First-principles data

| Compound | Symmetry | Method | Remark | Result |
|---|---|---|---|---|
| SrLa4Si3O13 | P63, #173 | r2SCAN meta-GGA | - | shear modulus 57 GPa; Young's modulus E 147 GPa |
| AgTiO(AsO4) | C2/c, #15 | r2SCAN with spin–orbit coupling | The holes are so heavy that they may hop rather than move in bands, which the calculation assumes | thermoelectric power of the undoped crystal along its lowest-resistivity direction at 900 K -865 μV K⁻¹; Seebeck coefficient S of the undoped material at 900 K along the axis of second-highest conductivity -676 μV K⁻¹; intrinsic Seebeck coefficient along the least conductive principal axis at 900 K -158 μV K⁻¹ |